Computed values

When MgZnO2 (P-6m2, hexagonal) (biaxially strained by +3% in the (10-10) plane, cell otherwise fixed) is calculated with DFT (r2SCAN), the total energy per atom referenced to zero strain is 18.58 meV/atom and the average in-plane stress (σxx + σyy)/2 (tensile > 0) is 8.564 GPa.
We ran DFT (r2SCAN) on CuNbN2 (R-3m, rhombohedral) and found that its electron effective mass in the ab plane is 0.34 m0 and its electron effective mass along the c axis is 0.40 m0.
When orthorhombic yttrium manganate (temp. 300 K) is calculated with r2SCAN+U, the median mean free path Λ of thermal energy carriers is 26 nm, the median speed of heat-carrying phonons is 3.4 km s⁻¹ and the median τ of heat-carrying phonons is 6.5 ps.
We ran DFT (PBEsol) on W4MoAl (P4/mmm, tetragonal) (remark: without LO-TO splitting) and found that its highest Γ-point phonon frequency is 313 cm^-1.